LaNi2GaAs (P4/nmm); r2SCAN meta-GGA; cell volume per atom: 17.0 A^3/atom
polar orthorhombic HfO2 (Pca21), Ta(Hf) defect; r2SCAN meta-GGA (remark: some electrons of Ta_Hf(-3) may be the host's own; some electrons of Ta_Hf(-4) may be the host's own); (3−/4−) level relative to the valence band maximum: 4.70 eV
Bi3RhO7 (C2221), (001) slab, outermost layer 2 O, subsurface BiRh; r2SCAN meta-GGA; vacuum work function: 5.12 eV
Cd3BeS4 (I-42m), interstitial Be, in the growth that favours it most; r²SCAN with HSE06 band edges (remark: further charges may be stable); E_f(q = +2, EF = E_VBM): -1.75 eV; E_f(q = +1, EF = E_VBM): 0.82 eV; E_f(q = 0, EF = E_VBM): 3.49 eV
patrónite (VS4); r²SCAN+rVV10; effective hole mass along a direction tilted 28° from the normal to the b–c plane: 1.2 m₀; hole mass 28° off the c-axis: 2.5 m₀; hole effective mass along b: 37 m₀
MgMn2WO6 (P21/c), at 300 K; r²SCAN+U; lattice contribution to the thermal conductivity: 2.4 W m-1 K-1; κ_lat without phonon-isotope scattering: 2.4 W m-1 K-1; lattice contribution to the thermal conductivity with 100 nm grains: 2.0 W m-1 K-1; lattice component of thermal diffusivity: 0.79 mm²/s; volumetric heat capacity at constant volume: 3.01 MJ/(m³ K); anharmonic phonon linewidth as a percentage of phonon frequency (weighted by heat capacity): 4.1
YSc2S3 (Immm); r2SCAN meta-GGA; imaginary part of the interband dielectric function at 3 eV: 1.4; imaginary part of the interband dielectric function at 5 eV: 4.4
CuGa3P2Se2 (P-4m2); r2SCAN meta-GGA; dominant Raman mode frequency: 252 cm⁻¹; Raman peak area percent (strongest line): 37; absolute Raman scattering efficiency of the strongest line: 4000 ×10⁻⁹ per cm per sr; Raman scattering efficiency integrated over the whole spectrum: 11000 ×10⁻⁹ per cm per sr; Tr(ε∞)/3: 9.42